First-principles data

1. RbCaBr2I (Pmma, orthorhombic): PET-OMat-S+D3(BJ) (machine-learned potential) cell volume V (10 atoms) 390.1 Å³